compound	symmetry	system	functional	remark	result
beta-HgS	F-43m	-3.6% uniaxial strain along [111]	sX-LDA	-	strain energy per atom 8.569 meV per atom; uniaxial stress σ (positive in tension) -2.368 GPa
BaO₃Zr	I4/mcm, #140	+6.75% [100]/[001] shear strain	PET-OMat-S (machine-learned potential)	doubtful	strain energy per atom 18.19 meV per atom; τ_shear 5.696 GPa
C₃Ca₃Se	Cmmm, #65	+0.5% [010] uniaxial strain	PET-MAD-S 1.6+D3(BJ) (machine-learned potential)	-	strain energy per atom 0.295 meV per atom; uniaxial stress σ (positive in tension) 0.880 GPa
WMoP2As2	Cm	+0.75% biaxial strain in the (010) plane	PET-OMat-S (machine-learned potential)	-	strain energy per atom 1.518 meV per atom; ⟨σ∥⟩ (tension positive) 2.031 GPa
Ca₂F₂S	P3̄m1, #164	+4.5% [0001]/[11̄00] shear strain	PET-OMat-S (machine-learned potential)	-	strain energy per atom 4.991 meV per atom; τ_shear 1.975 GPa
ordered Ge₀.₅Sn₀.₅S₁.₅Te₀.₅	P3m1, #156	(0001) in-plane biaxial strain of -1.5%	HSE06+D3(BJ)	doubtful	strain energy per atom 3.760 meV per atom
ordered Cd₀.₇₅Hg₀.₂₅S₀.₅Se₀.₅	R3m, #160	+3.38% [0001]/[112̄0] shear strain	r²SCAN	-	strain energy per atom 1.293 meV per atom; τ_shear 0.451 GPa
GaIn₅P₄Sb₂	Cm, #8	(001) in-plane biaxial strain of -1.6%	PBEsol	-	strain energy per atom 4.393 meV per atom; ⟨σ∥⟩ (tension positive) -1.621 GPa
Cr₃Ge	Pm3̄n, #223	(111) in-plane biaxial strain of -4.5%	CHGNet 0.3.0 (machine-learned potential)	-	strain energy per atom 31.51 meV per atom; ⟨σ∥⟩ (tension positive) -9.597 GPa
AgSe2O5	C2/c	-1.5% biaxial strain in the (001) plane	rev-vdW-DF2	-	strain energy per atom 1.635 meV per atom; ⟨σ∥⟩ (tension positive) -0.956 GPa
ordered AgAl₀.₇₅Ga₀.₂₅Te₂	Cm, #8	-3% [001] uniaxial strain	SevenNet-l3i5 (machine-learned potential)	-	strain energy per atom 3.172 meV per atom; uniaxial stress σ (positive in tension) -1.067 GPa
CaO₂	Pna2₁, #33	(001) in-plane biaxial strain of -1%	PBEsol	-	strain energy per atom 1.278 meV per atom; ⟨σ∥⟩ (tension positive) -1.688 GPa
Al₃MnRh₂	P4/mmm, #123	(001) in-plane biaxial strain of -1.5%	SevenNet-0 (machine-learned potential)	-	strain energy per atom 2.101 meV per atom; ⟨σ∥⟩ (tension positive) -1.463 GPa
rock-salt PbSe	Fm3̄m, #225	+3.6% [001]/[110] shear strain	LDA	-	strain energy per atom 2.247 meV per atom; τ_shear 0.739 GPa
AgPt₄Sb₃Sr₂	P4̄m2, #115	-3% [001] uniaxial strain	r²SCAN	-	strain energy per atom 3.817 meV per atom; uniaxial stress σ (positive in tension) -2.003 GPa
Mn₂Ti₇	C2/m, #12	(001) biaxial strain, ε∥ = +1.6%, ε⊥ = 0	SevenNet-l3i5 (machine-learned potential)	-	strain energy per atom 6.568 meV per atom; ⟨σ∥⟩ (tension positive) 4.126 GPa
Ba₄HIN₂	R3̄m, #166	+2.25% [0001] uniaxial strain	PBEsol	-	strain energy per atom 2.218 meV per atom; uniaxial stress σ (positive in tension) 1.200 GPa
ordered GaP₀.₅As₀.₅	Cm, #8	(010) in-plane biaxial strain of +1%	LDA	-	strain energy per atom 2.355 meV per atom; ⟨σ∥⟩ (tension positive) 1.742 GPa
B2 CoFe	-	(110) in-plane biaxial strain of +4.5%	PET-OMat-S (machine-learned potential)	-	strain energy per atom 44.14 meV per atom; ⟨σ∥⟩ (tension positive) 12.71 GPa
C₈H₆S₂	P2₁/c, #14	+2.4% [001]/[010] shear strain	rVV10	-	strain energy per atom 0.157 meV per atom; τ_shear 0.163 GPa
As2SSe2	R-3m	-3% biaxial strain in the (0001) plane	LDA	-	strain energy per atom 17.54 meV per atom; ⟨σ∥⟩ (tension positive) -4.681 GPa
BaP₁₀Si₇	P1, #1	(001) in-plane biaxial strain of +1.6%	PET-OMat-S (machine-learned potential)	-	strain energy per atom 4.024 meV per atom; ⟨σ∥⟩ (tension positive) 1.886 GPa
chalcopyrite CuInTe₂	-	(001) in-plane biaxial strain of -2%	r²SCAN	-	strain energy per atom 4.958 meV per atom; ⟨σ∥⟩ (tension positive) -1.299 GPa
InSiTe₃	P3̄1m, #162	(0001) in-plane biaxial strain of +1.6%	LDA	-	strain energy per atom 4.297 meV per atom; ⟨σ∥⟩ (tension positive) 1.442 GPa
Y5InN6	P2/m	+0.8% biaxial strain in the (010) plane	r2SCAN+D3(BJ)	-	strain energy per atom 2.078 meV per atom; ⟨σ∥⟩ (tension positive) 2.902 GPa
BaTiNb2O8	P-3m1	+1.5% uniaxial strain along [11-20]	PBEsol	-	strain energy per atom 0.970 meV per atom; uniaxial stress σ (positive in tension) 1.266 GPa
O₈PbSn₃	Pm, #6	(001) in-plane biaxial strain of -1%	MACE-MPA-0 (machine-learned potential)	doubtful: it relaxed to a cell whose proportions differ from the given one's by over 8%	strain energy per atom 1.046 meV per atom; ⟨σ∥⟩ (tension positive) -1.204 GPa
ZrPtSi	Pnma	+3.6% uniaxial strain along [100], other dimensions held	r²SCAN	-	strain energy per atom 18.62 meV per atom; uniaxial stress σ (positive in tension) 9.614 GPa
MgNiTh2N4	Pmm2	+3% shear strain between [001] and [100]	HSE12s	-	strain energy per atom 0.716 meV per atom; τ_shear 0.512 GPa
PdTa	P4/nmm, #129	under uniaxial strain of +2% in the [100] direction, other dimensions fixed	EAM (force field)	-	strain energy per atom 4.166 meV per atom; uniaxial stress σ (positive in tension) 3.837 GPa
W3Mo3Pt2	P-4m2	+2.4% biaxial strain in the (001) plane, other dimensions held	PET-OMat-S (machine-learned potential)	-	strain energy per atom 29.27 meV per atom; ⟨σ∥⟩ (tension positive) 11.87 GPa
ordered Ge₀.₂₅Si₀.₇₅C	P4̄m2, #115	-1.5% [001] uniaxial strain	PET-OMat-S (machine-learned potential)	-	strain energy per atom 2.265 meV per atom; uniaxial stress σ (positive in tension) -4.386 GPa